La5Sn2O12 (space group C2/m) by r2SCAN => cell volume V 603.4 Å³, number of formula units Z 2, volume per atom 15.88 Å³
PbFeO2 (space group P4/mmm) by PBEsol => cell volume V (4 atoms) 54.95 Å³
VP (space group I41md) by r2SCAN => cell volume V (Z = 4) 105.4 Å³
CoRhGe (space group Cmcm) by PBEsol => cell volume V 152.3 Å³, number of formula units Z 4
orthorhombic GaNb$_{3}$N (space group Cmcm, orthorhombic) by r2SCAN => cell volume V 290.4 Å³, number of atoms in the cell 20
monoclinic RuNb$_{2}$MgSe$_{6}$ (space group Pm, monoclinic) by r2SCAN+rVV10 => cell volume V (80 atoms) 1589 Å³
monoclinic W$_{2}$ScN$_{5}$ (space group C2/c, monoclinic) by r2SCAN => cell volume V 381.4 Å³, number of formula units Z 4
monoclinic Cu$_{5}$In$_{3}$O$_{4}$ (space group C2, monoclinic) by PBEsol => cell volume V 378.0 Å³, number of atoms in the cell 24, volume per atom 15.75 Å³
hexagonal Mn$_{4}$NbHf (space group P6$_{3}$mc, hexagonal) by PBEsol => cell volume V 157.4 Å³, number of formula units Z 2
Ti2AgSn (space group P4/mmm) by r2SCAN => cell volume V 72.84 Å³, number of formula units Z 1
rhombohedral Sc$_{8}$CoGd$_{7}$O$_{16}$ (space group R$\bar{3}$m, rhombohedral) by r2SCAN => cell volume V (hexagonal axes, 96 atoms) 1627 Å³
monoclinic MgLiKCl$_{4}$ (space group P2$_{1}$/m, monoclinic) by r2SCAN+rVV10 => cell volume V (Z = 2) 344.4 Å³
orthorhombic ZnPr$_{2}$Ge$_{4}$ (space group Pnma, orthorhombic) by r2SCAN => cell volume V (28 atoms) 614.0 Å³
Bi3SbS2TeSe3 (space group Cm) by r2SCAN+rVV10 => cell volume V (Z = 2) 572.7 Å³
orthorhombic FeCuTlLiSe$_{3}$ (space group Pma2, orthorhombic) by r2SCAN => cell volume V 322.7 Å³, number of atoms in the cell 14
cubic Ca$_{3}$SiO (space group Pm$\bar{3}$m, cubic) by MACE-MPA-0 (machine-learned potential) => cell volume V (5 atoms) 108.3 Å³
orthorhombic Ba$_{2}$O (space group Ibam, orthorhombic) by r2SCAN => cell volume V (Z = 4) 595.9 Å³
tetragonal Be$_{2}$Lu$_{2}$GeO$_{7}$ (space group P$\bar{4}$2$_{1}$m, tetragonal) by r2SCAN => cell volume V (24 atoms) 253.0 Å³
Ba2XeO6 (space group Fm-3m) by PBE => cell volume V 595.4 Å³, number of atoms in the cell 36
hexagonal GaInSe$_{2}$ (space group P6$_{3}$mc, hexagonal) by PBE+D3(BJ) => cell volume V 214.7 Å³, number of atoms in the cell 8, volume per atom 26.83 Å³
rhombohedral CoBO$_{3}$ (space group R$\bar{3}$c, rhombohedral) by r2SCAN => cell volume V (hexagonal axes, Z = 6) 234.0 Å³
triclinic CuKSbCl$_{6}$ (space group P1, triclinic) by r2SCAN+rVV10 => cell volume V (9 atoms) 239.2 Å³, volume per atom 26.58 Å³
cubic germanium(II) sulfide (GeS) (space group P2$_{1}$3, cubic) by HSE06 => cell volume V (Z = 4) 184.2 Å³
cubic ZrLu$_{3}$ (space group Pm$\bar{3}$m, cubic) by MACE-MPA-0 (machine-learned potential) => cell volume V 109.2 Å³, number of atoms in the cell 4